We ran r2SCAN+rVV10 on Au3RbSe2 [P-3m1, No. 164] and found that its unit-cell volume (Z = 1) is 167.2 Å³.
When CaAs2 [P21/m, No. 11] is calculated with r2SCAN+rVV10, the unit-cell volume (Z = 2) is 136.3 Å³ and the volume per atom is 22.72 Å³.
When CuAl2-type In2Ag is calculated with r2SCAN, the unit-cell volume is 269.0 Å³ and the number of atoms in the cell is 12.
We ran r2SCAN+rVV10 on Ga4Al2O9 [P-3c1] and found that its unit-cell volume is 276.0 Å³ and its number of atoms in the cell is 30.
We ran PBEsol on BAl3N4 [Cm, No. 8] and found that its unit-cell volume is 295.5 Å³ and its number of atoms in the cell is 32.
When Ba3Au2Cu2As4 [P-3m1] is calculated with HSE06, the unit-cell volume (11 atoms) is 281.7 Å³.
We ran PET-OMat-S (machine-learned potential) on Co2Ti [I41/amd, No. 141] and found that its unit-cell volume (Z = 8) is 287.0 Å³.
When LiFeO2 [Pna21] is calculated with r2SCAN, the unit-cell volume (Z = 4) is 174.7 Å³.